Calculated properties

According to GGA-PBEsol, TaNbRu₂ [P4/mmm, no. 123] has a cell volume of 62.27 Å³ and a number of formula units Z of 1.
According to GGA-PBE, inverse perovskite Sc₃InN has a cell volume (5 atoms) of 89.54 Å³.